Simulation summary

Formula & Space group & Theory & Result \\
\hline
Sc3Te3Se & I4132 & r2SCAN+rVV10 & states at Fermi level with spin-orbit coupling 0.47 per eV per atom \\
intermetallic HfNbMn$_4$ & No. 216 & r²SCAN & states at Fermi level with spin-orbit coupling 0.53 per eV per atom; cohesive energy with spin-orbit coupling 4.30 eV/atom \\
rubidium manganese antimonide (RbMn$_3$Sb$_5$) & No. 191 & r2SCAN+rVV10 & states at Fermi level with spin-orbit coupling 0.39 per eV per atom \\
intermetallic PuRhGa & No. 189 & r²SCAN & states at Fermi level with spin-orbit coupling 1.12 per eV per atom \\
Mg6PdAu & I4/mmm & r²SCAN & states at Fermi level with spin-orbit coupling 0.28 per eV per atom \\
La4Bi2Te & I-42d & r2SCAN+rVV10 & states at Fermi level with spin-orbit coupling 0.97 per eV per atom \\
thorium silicide (Th$_3$Si$_2$) & No. 127 & r²SCAN & states at Fermi level with spin-orbit coupling 0.77 per eV per atom \\
Hf$_4$AlC$_2$O & No. 187 & r²SCAN & states at Fermi level with spin-orbit coupling 0.28 per eV per atom; cohesive energy with spin-orbit coupling 7.05 eV/atom \\
chromium vanadium telluride (CrV$_2$Te$_4$) & No. 8 & r²SCAN & states at Fermi level with spin-orbit coupling 0.34 per eV per atom \\
PaTe2I2 & C2/m & r2SCAN+rVV10 & states at Fermi level with spin-orbit coupling 0.27 per eV per atom \\
EuNiAmSbO6 & F-43m & r2SCAN+U & states at Fermi level with spin-orbit coupling 1.00 per eV per atom \\
intermetallic CaCo$_2$Sn$_2$ & No. 12 & r²SCAN & states at Fermi level with spin-orbit coupling 0.49 per eV per atom \\
ytterbium osmium phosphide (YbOs$_2$P$_2$) & No. 139 & r²SCAN & states at Fermi level with spin-orbit coupling 0.72 per eV per atom \\
HfZr3N4 & Pm-3m & r²SCAN & states at Fermi level with spin-orbit coupling 0.32 per eV per atom; cohesive energy with spin-orbit coupling 7.16 eV/atom \\
Y$_8$Sn$_3$Te$_4$Se & No. 166 & r2SCAN+rVV10 & states at Fermi level with spin-orbit coupling 0.26 per eV per atom \\
niobium osmium boride (Nb$_2$OsB$_2$) & No. 128 & r²SCAN & states at Fermi level with spin-orbit coupling 0.45 per eV per atom; cohesive energy with spin-orbit coupling 7.25 eV/atom \\
Ti$_5$Si$_2$Sb & No. 140 & r²SCAN & states at Fermi level with spin-orbit coupling 0.84 per eV per atom \\
Sc$_3$IrGaAl$_2$Ge$_2$ & No. 38 & r²SCAN & states at Fermi level with spin-orbit coupling 0.27 per eV per atom \\
intermetallic La$_2$Pt$_3$Sn$_5$ & No. 36 & r²SCAN & states at Fermi level with spin-orbit coupling 0.23 per eV per atom \\
La3Zn2Sn2 & Immm & r²SCAN & states at Fermi level with spin-orbit coupling 0.56 per eV per atom \\
intermetallic MgRhAuZn & No. 47 & r²SCAN & states at Fermi level with spin-orbit coupling 0.23 per eV per atom \\
iron nickel antimonide (FeNi$_{14}$Sb) & No. 123 & r²SCAN & states at Fermi level with spin-orbit coupling 1.19 per eV per atom \\
radium protactinium sulfide (RaPa$_2$S$_5$) & No. 140 & r2SCAN+rVV10 & states at Fermi level with spin-orbit coupling 0.47 per eV per atom \\
intermetallic Sr$_2$PdAu$_4$Ga$_3$ & No. 115 & r²SCAN & states at Fermi level with spin-orbit coupling 0.39 per eV per atom \\